{"compound": "La2Zn4Ga3Sn", "space_group": "P-4m2", "method": "r2SCAN", "unscreened Drude plasma energy [eV]": 4.02, "minimum unscreened plasma energy over polarizations [eV]": 2.92, "energy of the lowest plasmon mode [eV]": 13.07, "plasmonic quality factor −ε1/ε2 at 633 nm": 0.04, "total solar absorptance of an opaque surface [%]": 38, "visible light transmission (VLT) through a 10 nm film [%]": 18}
{"compound": "Ca2Y3NpN6", "space_group": "C2/m", "method": "r2SCAN", "E_above_hull [meV/atom]": 20, "E_coh per atom [eV/atom]": 5.83, "ρ [g/cm3]": 6.28, "formation energy per atom including spin-orbit coupling [eV/atom]": -1.705}
{"compound": "Be(H2PO2)2", "space_group": "P41212", "method": "r²SCAN+rVV10", "stiffness matrix element C11 [GPa]": 38.7, "stiffness matrix element C12 [GPa]": 25.7, "stiffness matrix element C13 [GPa]": 17.5, "stiffness matrix element C33 [GPa]": 25.0, "stiffness matrix element C44 [GPa]": 14.4, "stiffness matrix element C66 [GPa]": 9.2}
{"compound": "K2PbSnCl6", "space_group": "R3", "method": "r²SCAN+rVV10+SOC", "electron band mass [mₑ]": 1.10}
{"compound": "C15H11Cl2N3O2S", "space_group": "P-1", "method": "r²SCAN+rVV10", "occupation n_2p per N atom": 3.4, "occupied N 2p band centre relative to the VBM [eV]": -6.39, "occupation n_3p per S atom": 4.4, "occupied S 3p band centre relative to the VBM [eV]": -1.48, "occupation n_3p per Cl atom": 5.1, "occupied Cl 3p band centre relative to the VBM [eV]": -3.38}
{"compound": "Na4UO2(CO3)3", "space_group": "P-3c1", "method": "HSE06", "computed Eg [eV]": 4.3}
{"compound": "AuAg2In", "space_group": "I-4m2", "method": "PET-OMat-S (machine-learned potential)", "shear modulus (VRH average) [GPa]": 13.79, "Hill Young's modulus EH [GPa]": 39.27, "single-crystal elastic constant C11 [GPa]": 92.87, "single-crystal elastic constant C12 [GPa]": 79.54, "single-crystal elastic constant C13 [GPa]": 84.18, "single-crystal elastic constant C33 [GPa]": 92.41}
{"compound": "Ca3Ga3Sn2O12", "space_group": "Ia-3d", "method": "r2SCAN", "stiffness matrix element C11 [GPa]": 208, "stiffness matrix element C12 [GPa]": 89.7, "stiffness matrix element C44 [GPa]": 45.6}
{"compound": "monolayer BiOCl on TaS2", "method": "r²SCAN+rVV10", "unrelaxed work of separation W_sep [J m-2]": 0.230, "out-of-plane spacing between the 2D layer and the electrode [Å]": 3.229, "work function Φ of the contact [eV]": 6.078, "change in vacuum level upon adsorption of the 2D material [eV]": -0.054}
{"compound": "Ru2AlGe", "space_group": "Pmma", "method": "r2SCAN", "ρλ along the worst axis [×10⁻¹⁶ Ω m²]": 12.9}
{"compound": "Pd7Pt6Cu19", "space_group": "R-3m", "method": "r2SCAN", "shear elastic modulus [GPa]": 63, "modulus of elasticity in tension [GPa]": 169}
{"compound": "HfTiNb14", "space_group": "Cmmm", "method": "r2SCAN", "CIELAB lightness L*": 78, "CIELAB a*": 3, "colour coordinate b*": 0.00, "CIELAB chroma C*": 3}
{"compound": "LaScAu4", "space_group": "P4/mmm", "method": "r2SCAN", "CIELAB lightness L*": 73, "CIELAB a*": 0.00, "colour coordinate b*": -3, "CIELAB chroma C*": 3}
{"compound": "P6/mmm ZrB2(10-11) on P42/mnm SnO2(110)", "method": "r²SCAN+rVV10 with HSE06 band edges", "remark": "this method failed a lab check: a barrier's change between two metals on one substrate", "ΦBn [eV]": -0.346, "ΦBp [eV]": 3.20}
{"compound": "Cs2RbIrBr6", "space_group": "Fm-3m", "method": "r²SCAN+rVV10", "cell volume per atom [A^3/atom]": 36}
{"compound": "CdSe", "space_group": "P63mc", "system": "Li_Cd, 2b site (1/3, 2/3, 0.25), under the growth conditions most favorable for the defect", "method": "r²SCAN+rVV10 with HSE06 band edges", "remark": "further charges may be stable", "formation energy at the VBM for charge state +1 [eV]": 1.21, "formation energy at the VBM for charge state 0 [eV]": 1.04, "formation energy at the VBM for charge state -1 [eV]": 1.17}